{"formula": "Er5Ge3N", "sg": "#193", "xc": "r2SCAN+rVV10", "E_f [eV per atom]": -1.26}